Computed values

Calculations on Nb1 O8 Ti2 V1 (space group Pmmm) with BLYP yield a volume of the unit cell (12 atoms) of 135.9 Å³.
Calculations on CrNi3S4 (space group P-43m) with LDA yield a volume of the unit cell of 129.5 Å³ and a number of atoms in the cell of 8.
With HSE06+D3, we obtain for F2 Mn1 S6 (space group C2/m) (remark: not the ground state) a volume of the unit cell of 349.8 Å³, a number of atoms in the cell of 18 and a volume per atom of 19.43 Å³.
Calculations on Fe2 O6 Pb1 Sn1 (space group P4/mmm) with PET-OMat-S (machine-learned potential) yield a volume of the unit cell (10 atoms) of 119.7 Å³.
With HSE06+D3, we obtain for Cu3 Ga7 S12 (space group P-4) a volume of the unit cell of 433.8 Å³ and a number of formula units Z of 1.
With SevenNet-0+D3(BJ) (machine-learned potential), we obtain for C28H26Pb2 (space group P-1) a volume of the unit cell (Z = 1) of 595.7 Å³.
With HSE06, we obtain for Hf2 Pt1 Ta3 (space group R-3m) a volume of the unit cell (hexagonal axes) of 345.0 Å³, a number of atoms in the cell of 18 and a volume per atom of 19.17 Å³.
Calculations on catamarcaite (Cu6GeWS8) with r2SCAN yield a volume of the unit cell (Z = 2) of 604.5 Å³.
Calculations on Al4 Ni3 (space group C2/m) with PBEsol yield a volume of the unit cell (14 atoms) of 196.1 Å³.
With PBE+U, we obtain for Na3 O14 V5 (space group P31m) a volume of the unit cell (Z = 1) of 332.6 Å³.
Calculations on Cr11 K3 S18 (space group C2/m) with r2SCAN yield a volume of the unit cell of 1209 Å³, a number of atoms in the cell of 64 and a volume per atom of 18.89 Å³.
With r2SCAN+rVV10, we obtain for Au1 N1 S1 Si1 (space group C2/c) a volume of the unit cell (Z = 8) of 538.9 Å³ and a volume per atom of 16.84 Å³.